| Compound | Space group | Theory | Result |
|---|---|---|---|
| NbAuAl2 | P4/mmm, No. 123 | r2SCAN meta-GGA | unit-cell volume (4 atoms) 65.36 Å³ |
| Ca3CTe | Pm-3m | PBEsol+D3(BJ) | unit-cell volume 116.2 Å³; number of formula units Z 1 |
| TiWC | Pmn21 | DFT (PBEsol) | unit-cell volume 73.64 Å³; number of atoms in the cell 6 |
| LaNiSb | P63/mmc, No. 194 | r2SCAN meta-GGA | unit-cell volume 143.0 Å³; number of formula units Z 2; volume per atom 23.83 Å³ |
| ScMo | Imma, No. 74 | r2SCAN meta-GGA | unit-cell volume (8 atoms) 153.4 Å³ |
| In4AlN5 | R3m, No. 160 | GFN1-xTB (tight binding) | unit-cell volume (hexagonal axes) 490.8 Å³; number of formula units Z 3 |
| NiPt2Pd | P4/mmm, No. 123 | PET-OMat-S (machine-learned potential) | unit-cell volume 57.38 Å³; number of formula units Z 1 |
| CsZnAs | P-6m2, No. 187 | rSCAN | unit-cell volume (3 atoms) 91.91 Å³ |
| Sc2MgAu6 | C2/m | r2SCAN meta-GGA | unit-cell volume 328.1 Å³; number of formula units Z 2; volume per atom 18.23 Å³ |
| PtCoGeSi | P4mm, No. 99 | r2SCAN meta-GGA | unit-cell volume (4 atoms) 54.32 Å³ |
| CuAgZnGeSe4 | C2, No. 5 | PET-OMat-S (machine-learned potential) | unit-cell volume 385.6 Å³; number of formula units Z 2; volume per atom 24.10 Å³ |
| Rh3Ni3Ru2Al8 | P4/mmm, No. 123 | r2SCAN meta-GGA | unit-cell volume (Z = 1) 203.3 Å³ |